Calculated properties

The Mössbauer hyperfine parameters of 121Sb in rhombohedral Ag4GeSb3Te8 (R-3m, no. 166) was studied in r2SCAN+rVV10, where its isomer shift against InSb (Sb) equals -5.43 mm/s, its quadrupole coupling (Sb) equals -0.54 mm/s, its field gradient Vzz (Sb) equals 1.23 ×10²¹ V/m² and its field gradient's asymmetry (Sb) equals 0.05.
Within r2SCAN+rVV10, the Mössbauer hyperfine parameters of 121Sb in triclinic AuCl6K2Sb (P1, no. 1) is found to have an isomer shift against InSb (Sb) of -9.55 mm/s, a quadrupole coupling (Sb) of -2.04 mm/s, a field gradient Vzz (Sb) of 4.64 ×10²¹ V/m² and a field gradient's asymmetry (Sb) of 0.83.
The 121Sb Mössbauer spectrum of Y3SbSe2 (P-3m1) was studied in r2SCAN+rVV10, where its isomer shift against InSb (Sb) equals 1.66 mm/s, its quadrupole coupling (Sb) equals -1.07 mm/s, its field gradient Vzz (Sb) equals 2.44 ×10²¹ V/m² and its field gradient's asymmetry (Sb) equals 0.00.
The Mössbauer hyperfine parameters of 121Sb in monoclinic AtCdSb (P2_1/m, no. 11) was studied in r2SCAN+rVV10, where its isomer shift against InSb (Sb) equals -0.62 mm/s, its quadrupole coupling (Sb) equals 13.61 mm/s, its field gradient Vzz (Sb) equals -31.0 ×10²¹ V/m² and its field gradient's asymmetry (Sb) equals 0.49.
Within r2SCAN+rVV10, the Mössbauer hyperfine parameters of 121Sb in orthorhombic Ba2GaSb2 (barium gallium antimonide) (Ibam, no. 72) is found to have an isomer shift against InSb (Sb) of 0.66 mm/s, a quadrupole coupling (Sb) of 9.15 mm/s, a field gradient Vzz (Sb) of -20.9 ×10²¹ V/m² and a field gradient's asymmetry (Sb) of 0.61.
The Mössbauer hyperfine parameters of 121Sb in monoclinic Mg2SbTe6Tl3 (C2/m, no. 12) was studied in r2SCAN+rVV10, where its isomer shift against InSb (Sb) equals -5.32 mm/s, its quadrupole coupling (Sb) equals 0.78 mm/s, its field gradient Vzz (Sb) equals -1.78 ×10²¹ V/m² and its field gradient's asymmetry (Sb) equals 0.06.
Within DFT-r2SCAN, the Mössbauer hyperfine parameters of 121Sb in cubic CrMnFeSb (chromium manganese iron antimonide) (F-43m, no. 216) is found to have an isomer shift against InSb (Sb) of 3.11 mm/s and a quadrupole coupling (Sb) of 0.00 mm/s.
Within DFT-r2SCAN, the Mössbauer hyperfine parameters of 121Sb in rhombohedral Ni2AuSn2Sb2 (nickel gold tin antimonide) (R-3m, no. 166) is found to have an isomer shift against InSb (Sb) of -0.85 mm/s, a quadrupole coupling (Sb) of -3.13 mm/s, a field gradient Vzz (Sb) of 7.13 ×10²¹ V/m² and a field gradient's asymmetry (Sb) of 0.00.
The Mössbauer hyperfine parameters of 121Sb in trigonal BiO6SbTi (P312, no. 149) was studied in DFT-r2SCAN, where its isomer shift against InSb (Sb) equals 8.06 mm/s, its quadrupole coupling (Sb) equals -1.23 mm/s, its field gradient Vzz (Sb) equals 2.80 ×10²¹ V/m² and its field gradient's asymmetry (Sb) equals 0.00.
The Mössbauer hyperfine parameters of 121Sb in monoclinic As2La6SbSe3 (C2/m, no. 12) was studied in r2SCAN+rVV10, where its isomer shift against InSb (Sb) equals 1.15 mm/s, its quadrupole coupling (Sb) equals -0.68 mm/s, its field gradient Vzz (Sb) equals 1.56 ×10²¹ V/m² and its field gradient's asymmetry (Sb) equals 0.24.
The Mössbauer hyperfine parameters of 121Sb in orthorhombic CrGa2O8Sb (Cmmm, no. 65) was studied in DFT-r2SCAN, where its isomer shift against InSb (Sb) equals 8.00 mm/s, its quadrupole coupling (Sb) equals 4.47 mm/s, its field gradient Vzz (Sb) equals 10.2 ×10²¹ V/m² and its field gradient's asymmetry (Sb) equals 0.98.
The 121Sb Mössbauer spectrum of Au4BiSb3 (Pm-3m) was studied in DFT-r2SCAN, where its isomer shift against InSb (Sb) equals -2.18 mm/s, its quadrupole coupling (Sb) equals 0.55 mm/s, its field gradient Vzz (Sb) equals -1.26 ×10²¹ V/m² and its field gradient's asymmetry (Sb) equals 0.00.
Within r2SCAN+rVV10, the Mössbauer hyperfine parameters of 121Sb in tetragonal CaLa2NSb (P4/mmm, no. 123) is found to have an isomer shift against InSb (Sb) of 1.64 mm/s, a quadrupole coupling (Sb) of 2.83 mm/s, a field gradient Vzz (Sb) of -6.45 ×10²¹ V/m² and a field gradient's asymmetry (Sb) of 0.00.
Within r2SCAN+rVV10, the Mössbauer hyperfine parameters of 121Sb in hexagonal SbSc2Te (P6_3/mmc, no. 194) is found to have an isomer shift against InSb (Sb) of 1.57 mm/s, a quadrupole coupling (Sb) of -1.33 mm/s, a field gradient Vzz (Sb) of 3.04 ×10²¹ V/m² and a field gradient's asymmetry (Sb) of 0.00.
Within r2SCAN+rVV10, the Mössbauer hyperfine parameters of 121Sb in hexagonal La6RhSb2 (lanthanum rhodium antimonide) (P-62m, no. 189) is found to have an isomer shift against InSb (Sb) of 1.31 mm/s, a quadrupole coupling (Sb) of 0.80 mm/s, a field gradient Vzz (Sb) of -1.82 ×10²¹ V/m² and a field gradient's asymmetry (Sb) of 0.97.
The Mössbauer hyperfine parameters of 121Sb in orthorhombic CrO4Sb (Cmmm, no. 65) was studied in DFT-r2SCAN, where its isomer shift against InSb (Sb) equals 7.96 mm/s, its quadrupole coupling (Sb) equals 4.76 mm/s, its field gradient Vzz (Sb) equals -10.8 ×10²¹ V/m² and its field gradient's asymmetry (Sb) equals 0.92.